cadmium mercury telluride (Cd<sub>3</sub>HgTe<sub>4</sub>) (P3m1, #156) | GGA-PBEsol | unit cell volume 274.7 Å³ | number of formula units Z 1
LuRuSi3 (P2/m) | r2SCAN meta-GGA | volume of the conventional unit cell 338.0 Å³ | number of atoms in the cell 20
InSc2N3 (I4/mmm) | PET-MAD-S 1.6 (machine-learned potential) | conventional cell volume (Z = 2) 141.1 Å³
SnZnSSe (Pmmn, #59) | PET-OMat-S (machine-learned potential) | unit-cell volume (Z = 2) 184.6 Å³
cesium praseodymium neodymium sulfide (Cs<sub>2</sub>PrNdS<sub>4</sub>) (P2/m, #10) | r²SCAN+rVV10 | cell volume 249.2 Å³ | number of atoms in the cell 8 | volume per atom 31.15 Å³
B2 AgLa | GGA-PBE | cell volume 56.30 Å³ | number of atoms in the cell 2 | volume per atom 28.15 Å³
indium gallium selenide (In<sub>5</sub>GaSe<sub>6</sub>) (Cm, #8) | PBE+D3(BJ) | unit cell volume (24 atoms) 683.5 Å³
γ-cesium lead iodide | r²SCAN+rVV10 | volume of the conventional unit cell 934.0 Å³ | number of atoms in the cell 20
Nb3AsP2 (Cc) | GGA-PBEsol | cell volume (24 atoms) 385.4 Å³
Ga<sub>2</sub>OTeI<sub>2</sub> (Pmm2, #25) | rev-vdW-DF2 | unit cell volume (Z = 1) 152.5 Å³
NdHfAl<sub>2</sub> intermetallic (P-3m1, #164) | r2SCAN meta-GGA | unit cell volume 1601 Å³ | number of formula units Z 18
rubidium potassium magnesium arsenide (RbKMg<sub>2</sub>As<sub>2</sub>) (P4mm, #99) | PET-OMat-S (machine-learned potential) | cell volume V 172.0 Å³ | number of formula units Z 1
calcium trisulfide (CaS<sub>3</sub>) (Pmm2, #25) | PET-OMat-S (machine-learned potential) | cell volume (4 atoms) 88.14 Å³
magnesium titanium nickel antimonide (MgTiNi<sub>2</sub>Sb<sub>2</sub>) (I-42d, #122) | HSE06 hybrid DFT | unit cell volume 418.8 Å³ | number of atoms in the cell 24
anhydrite (calcium sulfate) (Cmcm, #63) | r2SCAN meta-GGA | volume of the conventional unit cell (24 atoms) 304.8 Å³
BaScPd<sub>2</sub>Ga<sub>2</sub> intermetallic (P-3m1, #164) | r²SCAN+SOC | volume of the conventional unit cell (Z = 1) 132.9 Å³